Computed values

| compound | space group | theory | average QTAIM atomic volume of Ag [Å^3] | average QTAIM atomic volume of Bi [Å^3] | average QTAIM atomic volume of O [Å^3] |
|---|---|---|---|---|---|
| AgBiO$_2$ | C2/m | r2SCAN meta-GGA | 25.9 | 20.1 | 14.0 |